{"formula": "Cd1 Hg1 Mg1 Te3", "sg": "P3m1, #156", "xc": "r2SCAN", "CBM effective mass [m₀]": 0.07}
{"formula": "Cr1 Se4 Tl2 Zn2", "sg": "C2/m, #12", "xc": "r2SCAN+rVV10", "CBM effective mass [m₀]": 0.50}
{"formula": "Er1 I6 Tl3", "sg": "C2, #5", "xc": "r2SCAN+rVV10", "CBM effective mass [m₀]": 0.60}
{"formula": "Al1 In2 P1 Sb2", "sg": "Cm, #8", "xc": "mTASK", "CBM effective mass [m₀]": 0.10}
{"formula": "C22H38N2O6S2", "sg": "P-1, #2", "xc": "r2SCAN+rVV10", "CBM effective mass [m₀]": 12.00}
{"formula": "Cu2 Ge1 S2 Se2 Zn1", "sg": "P1, #1", "xc": "r2SCAN", "CBM effective mass [m₀]": 0.12}
{"formula": "Au1 O1 S1 Y1", "sg": "Cmme, #67", "xc": "HSE06", "CBM effective mass [m₀]": 0.89}
{"formula": "Au1 Na5 P2", "sg": "P6_3/mmc, #194", "xc": "r2SCAN", "CBM effective mass [m₀]": 0.44}
{"formula": "Au1 S1", "sg": "C2/m, #12", "xc": "r2SCAN+rVV10", "CBM effective mass [m₀]": 0.38}
{"formula": "C1 S14", "sg": "R-3m, #166", "case": "at 1.5 GPa", "xc": "r2SCAN+D4", "CBM effective mass [m₀]": 0.52}
{"formula": "C6H10Cl4N4Pt", "sg": "P-1, #2", "case": "at 2 GPa", "xc": "r2SCAN+D3(BJ)", "remark": "doubtful", "CBM effective mass [m₀]": 2.65}
{"formula": "Ag2 Cl6 Cs1 Y1", "sg": "R-3, #148", "xc": "r2SCAN", "CBM effective mass [m₀]": 0.52}
{"formula": "R-Nb2O5", "sg": "C2/m", "case": "-1.2% uniaxial strain along [001]", "observed": "unstrained Nb2O5 (phase not stated): electron mass 3 m_e (density-of-states)", "xc": "LDA", "CBM effective mass [m₀]": 0.47}
{"formula": "Au1 Rb1 S2", "sg": "P4/mbm, #127", "xc": "BEEF-vdW", "CBM effective mass [m₀]": 0.77}
{"formula": "F5 K3 Zn1", "sg": "I4/mcm, #140", "xc": "r2SCAN", "CBM effective mass [m₀]": 0.63}
{"formula": "Cu1 F6 Hg1 K1", "sg": "P312, #149", "xc": "r2SCAN", "CBM effective mass [m₀]": 15.00}